Calculated properties

Formula & Symmetry & Method & Isochoric heat capacity (50 K) [J/(mol K)] & Isochoric heat capacity (100 K) [J/(mol K)] & Isochoric heat capacity (200 K) [J/(mol K)] & Isochoric heat capacity (298 K) [J/(mol K)] & Isochoric heat capacity (600 K) [J/(mol K)] & Isochoric heat capacity (1000 K) [J/(mol K)] \\
\hline
Al3O3N & R-3m, #166 & DFT (r2SCAN) & 2.1 & 19.6 & 72.8 & 109.9 & 153.3 & 166.6 \\
LiSiON & Pca21, #29 & DFT (r2SCAN) & 2.4 & 14.4 & 42.0 & 60.8 & 85.6 & 94.0 \\